Computed values

Task: estimate the MACE-MPA-0 (machine-learned potential) result for ZrVNb2N4 [Pmm2, orthorhombic].
Answer: unit cell volume 85.65 Å³, number of atoms in the cell 8 and volume per atom 10.71 Å³

Q: What does r²SCAN+rVV10 give for C9H17NO4 [P21, monoclinic]?
A: The volume of the conventional unit cell (62 atoms) is 475.5 Å³.

Q: What does r2SCAN meta-GGA give for Co2AlO4 [Imma, orthorhombic]?
A: The unit cell volume is 262.6 Å³ and the number of formula units Z is 4.

Task: estimate the r2SCAN meta-GGA result for La2Mg3Al [P4332].
Answer: unit cell volume (24 atoms) 635.0 Å³

Q: What does r2SCAN meta-GGA give for Ti3Co2Ni4Sn3 [P-3m1, trigonal]?
A: The volume of the unit cell is 168.5 Å³ and the number of formula units Z is 1.

Task: estimate the r²SCAN+rVV10 result for Cs2N2Te [R-3m, rhombohedral].
Answer: volume of the conventional unit cell (hexagonal axes, Z = 3) 520.9 Å³

Q: What does HSE06+D3 give for C2H6Mg [P21/c, monoclinic]?
A: The cell volume V is 298.9 Å³ and the number of atoms in the cell is 36.

Q: What does GFN1-xTB (tight binding) give for Mo3TaS6Se2 [P3m1, trigonal]?
A: The unit-cell volume (12 atoms) is 216.5 Å³.

Task: estimate the HSEsol result for CsYSnS4 [P-1, triclinic].
Answer: unit cell volume (14 atoms) 420.8 Å³

Task: estimate the r2SCAN meta-GGA result for YAgAl [P-6m2, hexagonal].
Answer: cell volume V 129.5 Å³ and number of formula units Z 2

Q: What does SG4 give for BaAuSeF [P4/nmm, tetragonal]?
A: The cell volume (8 atoms) is 169.0 Å³.

Q: What does r²SCAN+rVV10 give for Cs2Cd3S4 [Ibam, orthorhombic]?
A: The cell volume (72 atoms) is 2077 Å³.